Simulation summary

| Compound | Space group | Theory | ΔE (vs. P63/m phase) [meV atom⁻¹] |
|---|---|---|---|
| Ge3N4 (germanium nitride) | I-43d | DFT (PBE) | 58.36 |